Simulation summary

Within r²SCAN, the (11-20) surface of Sc3ZnGa2 (space group P-3m1) is found to have a workfunction of 3.98 eV.
Within r²SCAN, B20 rhodium silicide (110) is found to have a workfunction of 5.07 eV.
The (110) surface of CuAl5 (space group Pmmm) (4.5 Å film) was studied in DFT-LDA, where its workfunction equals 4.44 eV.
NbCrS5 (101) (space group P21/m) (S-terminated, with S, S and S beneath) was studied in r2SCAN+rVV10, where its workfunction equals 5.51 eV.
Ni2CaAs2 (001) (space group I4/mmm) (no spin) was studied in r²SCAN, where its workfunction equals 2.51 eV.
ZnGd3O (110) (space group Pm-3m) (terminated by half a plane of Gd, with GdZnO beneath) was studied in r²SCAN, where its workfunction equals 2.75 eV.
Ni4YSi (001) (space group Cmmm) (YNi2-terminated, with Ni2Si beneath) was studied in r²SCAN, where its workfunction equals 4.21 eV.
SnCu5 (100) (space group Cmmm) (3.8 Å film) was studied in r2SCAN+SOC, where its workfunction equals 4.31 eV.
Within r²SCAN, Mo2WNbB4 (102) (space group Amm2) (W-terminated, with 2 B beneath) is found to have a workfunction of 4.71 eV.
Within r²SCAN, Cu3SiO4 (111) (space group I-42m) (O-terminated, with O beneath) is found to have a workfunction of 7.12 eV.
Within r2SCAN+rVV10, dihafnium silicide (103) (space group I4/mcm) is found to have a workfunction of 3.86 eV.
CsCl-type TcV (210) was studied in r²SCAN, where its workfunction equals 4.18 eV.